First-principles data

formula & method & superconducting temperature by isotropic Eliashberg theory in r2SCAN, with any correction for spin-orbit coupling [K] \\
\hline
anti-CdI2-type disilver monofluoride & isotropic Eliashberg theory in r2SCAN & 0.0 \\